First-principles data

monoclinic Al2Ir intermetallic in C2/m, #12 by DFT (PBEsol) => cell volume (12 atoms) 172.9 Å³
hexagonal RbVWBr6 (rubidium vanadium tungsten bromide) in P-6m2, #187 by r2SCAN+U+rVV10 => unit cell volume 605.3 Å³, number of formula units Z 2